compound & symmetry & theory & result \\
\hline
TaNb3W4 & I4mm & r2SCAN & cell volume 269.6 Å³; number of formula units Z 2; volume per atom 16.85 Å³ \\
hexagonal close-packed palladium & - & PBE & cell volume V (2 atoms) 30.73 Å³; volume per atom 15.37 Å³ \\